## intermetallic MnAu₂Zn₈ (Immm)
r2SCAN results
plasma frequency: 6.01 eV
rms Fermi velocity: 8.62 ×10⁵ m/s
resistivity times mean free path: 13.2 ×10⁻¹⁶ Ω m²
lowest plasma frequency: 5.03 eV
highest plasma frequency: 7.07 eV
resistivity times mean free path along best axis: 9.83 ×10⁻¹⁶ Ω m²